DFT results

Crystal & Space group & System & Theory & Remark & Result & experiment \\
\hline
CHf3Zn3 & Fd-3m & - & r²SCAN & - & density 11.36 g/cm³; energy above competing phases -26 meV/atom; cohesive energy 5.02 eV/atom; states at Fermi level 0.57 per eV per atom & - \\
Cu2AuAl & Pmmn & - & r²SCAN & - & elastic constant (C11) 249 GPa; elastic constant (C12) 104 GPa; elastic constant (C13) 115 GPa; elastic constant (C22) 236 GPa; elastic constant (C23) 119 GPa; elastic constant (C33) 220 GPa & - \\
Li(NH3)BH4 & Pnma & - & r²SCAN+rVV10 & - & energy above hull 0.0 meV/atom; cohesive energy 3.30 eV/atom; density 0.74 g/cm³ & density = 0.673 g/cm³ (powder) \\
Ga2Ir2La & P4/nmm & - & r²SCAN & - & resistivity times mean free path along worst axis 29.3 ×10⁻¹⁶ Ω m² & - \\
Rb3Se8SnY3 & R-3m & - & r²SCAN+rVV10 & - & field gradient Vzz (Sn) -1.51 ×10²¹ V/m²; field gradient's asymmetry (Sn) 0.00 & - \\
Sb2Zn3 & P-421m & antimony-121 Mössbauer spectra & r²SCAN & - & isomer shift against InSb (Sb) 0.46 mm/s; quadrupole coupling (Sb) 1.64 mm/s; field gradient Vzz (Sb) -3.73 ×10²¹ V/m²; field gradient's asymmetry (Sb) 0.58 & - \\
Ti5Nb3B8C4 & R-3m & - & r²SCAN & - & volume 10 Å³/atom & - \\
AsNPu & Cmcm & - & r²SCAN & - & calculated band gap with spin-orbit coupling 0.00 eV & - \\
Na7O24P7Y2 & P2/c & - & r²SCAN & - & energy above hull 9 meV/atom; cohesive energy 5.36 eV/atom; density 2.95 g/cm³ & - \\
F2NaO2V & P21 & interstitial F & r²SCAN with HSE06 band edges & - & zero phonon line (electron capture at charge 0) 2.28 eV; classical barrier to nonradiative capture (electron capture at charge 0) 0.03 eV & - \\
Cs2O9V4 & P42/m & absolute temperature 300 K & r²SCAN+U & - & lattice thermal conductivity (a) 1.8 W/(m K); lattice thermal conductivity (b) 1.8 W/(m K); lattice thermal conductivity (c) 0.67 W/(m K) & - \\
RuSn3Sr & I4mm & - & r²SCAN & - & formation energy -0.4 eV/atom & - \\
Pt2Sc2Si3 & Cmcm & - & r²SCAN & - & nearest neighbours (Si–Si) 2.28 Å; nearest neighbours (Pt–Si) 2.36 Å; nearest neighbours (Sc–Si) 2.79 Å & - \\
Fe2MoO6 & Pbcn & (010) face & r²SCAN+U & - & surface energy 0.8 J/m2 & - \\
CuFeO2 & I-42d & - & r²SCAN+U & - & shear modulus 21 GPa; Young's modulus 60 GPa & - \\
Zr6InGa2N3 & C2/m & - & MACE-MPA-0 (machine-learned potential) & - & lowest optical phonon at the zone centre (negative if imaginary) 75.58 cm⁻¹ & - \\
Bi4SnTe7 & P-3m1 & p-type carriers & r²SCAN with spin–orbit coupling & The undoped crystal's own electrons and holes change the coefficient by 10 μV/K or more up to 10¹⁹ per cm³ at 300 K, up to 10²⁰ at 600 K and up to 10²⁰ at 900 K, and the second set's often at heavier doping and lower temperature too. Those values, of which some even have their sign reversed, hang on the gap, and on giving electrons and holes the same relaxation time. r2SCAN usually makes a gap too narrow. HSE06 gives these bands a gap of 0.06 eV & Seebeck coefficient at 600 K (doping 1e+20 per cm³) 119 μV/K; Seebeck coefficient at 600 K (doping 1e+21 per cm³) 37 μV/K & - \\
I3LiZn & P-1 & - & HSE & - & calculated layer band gap 4.49 eV & - \\
Ni2ZrSi & P63/mmc & - & r²SCAN & - & shear modulus 95.5 GPa; Young's modulus 245 GPa; Poisson ratio 0.28; density 7.16 g/cm³; hydrostatic bulk modulus 186 GPa; universal anisotropy index 0.03 & - \\
Pd2V2O7 & C2/c & - & r²SCAN & - & electron density of states mass 2.2 m_e; effective density of conduction states at 300 K 8.1e+19 per cm³; distance to the next conduction band 0.15 eV; hole mass 3.7 m_e; hole density of states mass 6.0 m_e; effective density of valence states at 300 K 3.7e+20 per cm³ & - \\
C2CaRhRu & I-4m2 & - & r²SCAN & - & colour CIELAB (L*) 69; colour CIELAB (a*) 1; colour CIELAB (b*) 4; colour CIELAB (C*) 4 & - \\
FeRbSe2 & C2/c & - & r²SCAN+rVV10 & - & mean Bader basin volume (Rb) 28.5 Å³; mean Bader basin volume (Fe) 12.8 Å³; mean Bader basin volume (Se) 37.4 Å³ & - \\
Ir3PtRh3 & R-3 & - & r²SCAN & - & unscreened plasma energy of free electrons 6.40 eV; least unscreened plasma energy over polarisations 6.31 eV; plasmonic quality −ε1/ε2 at 633 nm 0.92; sunlight absorbed by an opaque piece 18 %; daylight through a 10 nm film 10 %; width of hyperbolic range 0.00 eV & - \\
AsCuGa2SSe & C2221 & - & r²SCAN & - & formation energy -0.6 eV/atom & - \\